{"compound": "ZnVP2O7", "space_group": "P-1, #2", "method": "r2SCAN+U", "dNN(P–O) [Å]": 1.50, "dNN(Zn–O) [Å]": 2.00, "dNN(V–O) [Å]": 2.11}
{"compound": "CuNbO3", "space_group": "P21/c", "system": "electrons", "method": "r2SCAN + spin-orbit coupling", "remark": "The undoped crystal's own electrons and holes change the coefficient by 10 μV/K or more up to 10¹⁸ per cm³ at 600 K and up to 10¹⁹ at 900 K, and the second set's often at heavier doping and lower temperature too. Those values hang on the gap, and on giving electrons and holes the same relaxation time. r2SCAN usually makes a gap too narrow. HSE06 gives these bands a gap of 1.80 eV", "maximum power factor divided by relaxation time at 300 K [×10¹⁰ W/(m K² s)]": 15, "maximum power factor divided by relaxation time at 600 K [×10¹⁰ W/(m K² s)]": 43, "maximum power factor divided by relaxation time at 900 K [×10¹⁰ W/(m K² s)]": 67}
{"compound": "Rb2MnGeI6", "space_group": "P1, #1", "method": "r2SCAN+U+rVV10", "dNN(Mn–I) [Å]": 2.67, "dNN(Ge–I) [Å]": 2.70, "dNN(Rb–I) [Å]": 3.55}
{"compound": "Ta2Co2Au intermetallic", "space_group": "P4/mbm, #127", "method": "r2SCAN meta-GGA", "DOS at the Fermi level (SOC included) [per eV per atom]": 0.59}
{"compound": "LaHO", "space_group": "P4/nmm, #129", "method": "r2SCAN meta-GGA", "n-type DOS effective mass [m_e]": 0.68, "effective density of states in the conduction band at 300 K [per cm³]": 1.4e+19, "energy separation to the next conduction band [eV]": 0.20, "mh* [m_e]": 1.1, "density-of-states mass md* for holes [m_e]": 1.0, "Nv at 300 K [per cm³]": 2.7e+19}
{"compound": "RhAs3", "space_group": "Im-3", "method": "r2SCAN + spin-orbit coupling", "remark": "The undoped crystal's own electrons and holes change the coefficient by 10 μV/K or more up to 10¹⁸ per cm³ at 300 K, up to 10¹⁹ at 600 K and up to 10¹⁹ at 900 K, and the second set's often at heavier doping and lower temperature too. Those values hang on the gap, and on giving electrons and holes the same relaxation time. r2SCAN can close a real gap. HSE06 gives these bands a gap of 0.04 eV", "number density of carriers of each sign without doping at 300 K [per cm³]": 3.6e+18, "number density of carriers of each sign without doping at 600 K [per cm³]": 1.6e+19, "number density of carriers of each sign without doping at 900 K [per cm³]": 3.7e+19}
{"compound": "AgPt3Cu2Al2", "space_group": "Fmmm", "method": "r2SCAN meta-GGA", "remark": "doubtful: the cell and its end members may not have kept one structure", "enthalpy of mixing ΔH_mix from the P4/mmm end members Pt2CuAl and Ag2CuAl [meV/atom]": -2.410}
{"compound": "Ca4Bi2O", "space_group": "I4/mmm", "method": "HSE06 hybrid DFT", "theoretical Eg [eV]": 1.5}